DFT results

Ga7P2Sb5 (space group Cm, #8); HSE06; calculated HOMO-LUMO energy gap ΔEHL 0.000 eV
rutile GeO2 (space group P4_2/mnm, #136), Si_{Ge}–V_{Ge} complex; r²SCAN (remark: Si_Ge–v_Ge(-4) may not be converged; Si_Ge–v_Ge can rearrange into a lower defect); charge-state transition level (−3/−4) referenced to the VBM 1.28 eV
Sc2NiAg (space group Fm-3m); r²SCAN; CIELAB lightness L* 71; CIELAB a* -6; b* coordinate in CIELAB colour space 4; colour coordinate C* (CIELAB) 7
Ga3AgTi2 (space group Imm2, #44); r²SCAN; number of 4p electrons per gallium atom in filled states 2.5; centre of gravity of the occupied Ga 4p states with respect to the Fermi energy -3.80 eV
Au6CsFrSe4 (space group C2/m, #12), +2.4% equibiaxial strain in (010); HSE06; average volume per atom 35.7 Å^3/atom
PbGeI4 (space group C2/m, #12); BEEF-vdW (remark: doubtful: it includes the strain energy of another functional's geometry); formation energy -0.69 eV atom⁻¹
IrTa4 (space group I4/m, #87); r²SCAN; interband contribution to ε2 at 0.5 eV 120; interband contribution to ε2 at 0.75 eV 68; interband contribution to ε2 at 1 eV 54; interband contribution to ε2 at 1.25 eV 44; interband contribution to ε2 at 1.5 eV 33; interband contribution to ε2 at 2 eV 27
PbB2O3F2 (space group P31m, #157); r²SCAN (remark: signs depend on the cell's orientation); piezoelectric tensor component e11 0.18 C/m2; piezoelectric tensor component e15 0.72 C/m2; piezoelectric tensor component e31 1.44 C/m2; piezoelectric tensor component e33 1.49 C/m2
In4RhBa (space group Pmma, #51); r²SCAN; EFG Vzz (Ba) -6.07 ×10²¹ V/m²; EFG asymmetry parameter η at the Ba site 0.57; Ba NQCC (absolute value) 34.6 MHz; highest Ba NQR frequency 18.2 MHz; EFG Vzz (Rh) -1.13 ×10²¹ V/m²; EFG asymmetry parameter η at the Rh site 0.99
Fm-3m Mg2Si(110) on P42/mnm TiO2(110); r2SCAN+rVV10 with HSE06 band edges; ΔEv (Mg2Si relative to TiO2) 3.04 eV; ΔEc (Mg2Si relative to TiO2) 0.202 eV
K2SiO3 (space group P2_1/c, #14); PBE0 (remark: it relaxed far from the starting structure); formation energy -2.41 eV atom⁻¹; vs measured: K2SiO3 (phase not stated): formation enthalpy = -1548.1 kJ/mol (single crystal, 298.15 K, HF solution calorimetry)
MgCs2H4 (space group Pnma, #62); r²SCAN; EFG Vzz (Mg) 0.37 ×10²¹ V/m²; EFG asymmetry parameter η at the Mg site 0.37; Mg NQCC (absolute value) 1.80 MHz; highest Mg NQR frequency 0.526 MHz
BaMgCoF7 (space group P21/c); r2SCAN+U; energy above the convex hull 11 meV per atom; density 4.56 g/cm^3
AlCaSiH (space group P3m1, #156), negative charge carriers (e⁻); HSE06+SOC; max. power factor/τ (T = 300 K) 20 ×10¹⁰ W/(m K² s); max. power factor/τ (T = 600 K) 47 ×10¹⁰ W/(m K² s); max. power factor/τ (T = 900 K) 77 ×10¹⁰ W/(m K² s)
ordered Mg0.75Zn0.25Au (space group P4/mmm, #123); r²SCAN (remark: metallic, and in good metals electrons carry most of the heat); Wiedemann–Franz electronic thermal conductivity at 300 K 89 W/(m K); B/G 3.38; longitudinal acoustic velocity 3.52 km/s; vt 1.62 km/s; Debye velocity 1.82 km/s; Debye temperature (ΘD) 211 K; minimum phonon thermal conductivity 0.57 W/(m K)
K2Ge4O7 (space group P-3m1, #164); r²SCAN; conduction-band effective mass parallel to the ab plane 0.72 m_e; effective electron mass in the c direction 1.0 m_e
CdRaF4 (space group Cmc2_1, #36); r²SCAN; EFG Vzz (Ra) 29.3 ×10²¹ V/m²; EFG asymmetry parameter η at the Ra site 0.48; EFG Vzz (Cd) -2.96 ×10²¹ V/m²; EFG asymmetry parameter η at the Cd site 0.48
In2AlN2As (space group P3m1); PET-OMat-S (machine-learned potential) (remark: without LO-TO splitting); highest-frequency Γ mode without LO–TO splitting 693 cm^-1
Ir2TiHfSr (space group I-4m2, #119); r²SCAN; unscreened Drude ħω_p 2.81 eV; lowest principal unscreened plasma frequency 2.65 eV; lowest bulk plasmon energy 9.55 eV; solar absorptance of an opaque sample 51 %; T_lum (film thickness 10 nm) 28 %; spectral extent of optical hyperbolicity 0.00 eV
NpEuBa2O6 (space group P-1, #2); r2SCAN+U; abs(m_spin) on Eu (SOC) 6.23 μ_B; net spin moment with SOC 0.43 μB per formula unit
NbAu3Te2Se2 (space group Cmm2, #35); r2SCAN+rVV10 shifted to the HSE06 gap; calculated blueshift of the absorption onset from the bandgap 0.38 eV; absorption threshold for vertical transitions at α = 10 μm⁻¹ 2.12 eV; direct optical absorption coefficient α at λ = 589 nm 9.3 per μm; ideal solar cell efficiency for a 0.5 μm thick absorber with direct absorption only 19.0 %
Rh3Cu7 (space group C2/m), (110) surface, 10.5 Å film; HSE06; WF 4.65 eV
SnCa2O4 (space group Pbam, #55), Sc_{Sn} center, site fraction 1/4; DD-RSH-CAM; calculated largest gap near EF 3.689 eV; calculated HOMO-LUMO energy gap ΔEHL 1.991 eV; total magnetic moment per cell 1 μ_B; maximum spin magnetic moment on a single atom 0.464 μ_B; vs measured: undoped SnCa2O4 (Pbam): band gap = 5.05 eV
OsCuO3 (space group I4_122, #98); r2SCAN+U; formation energy -0.82 eV atom⁻¹